Sr2MgCu2 in P4/mbm by r2SCAN => hull distance 80 meV/atom, atomization energy per atom 2.63 eV atom⁻¹, density of states at the Fermi energy 0.62 per eV per atom, bare Sommerfeld coefficient 7.35 mJ/(mol K²), D_calc 4.02 g/cm³
Co2PtNi6 in C2/m by PBEsol+DMFT => Sommerfeld coefficient γ 171.81 mJ/(mol K²)